Computed values

1. LiSrSeBr (No. 166): r2SCAN+rVV10 shifted to the HSE06 gap absorption threshold for vertical transitions at α = 1 μm⁻¹ 4.57 eV, theoretical blueshift of the absorption onset from the bandgap 0.25 eV, absorption threshold for vertical transitions at α = 10 μm⁻¹ 4.93 eV, α_dir(589 nm) 0.00 per μm, ideal PCE at 0.5 μm absorber thickness (direct transitions only) 0.0 %
2. RbPuSnCl₆ (No. 149): r2SCAN+rVV10 shifted to the HSE06 gap absorption threshold for vertical transitions at α = 1 μm⁻¹ 4.81 eV, theoretical blueshift of the absorption onset from the bandgap 1.37 eV, absorption threshold for vertical transitions at α = 10 μm⁻¹ 5.97 eV, α_dir(589 nm) 0.00 per μm, ideal PCE at 0.5 μm absorber thickness (direct transitions only) 0.2 %